With DFT-r2SCAN, we obtain for Rh3InLi4O8 [R-3m] a n(In 5s) per atom summed over filled states of 0.6, an In 5s-band center vs. VBM (occupied states) of -5.92 eV, a n(In 5p) per atom summed over filled states of 0.7, an In 5p-band center vs. VBM (occupied states) of -5.33 eV, a n(Rh 4d) per atom summed over filled states of 7.4 and a Rh 4d-band center vs. VBM (occupied states) of -2.34 eV.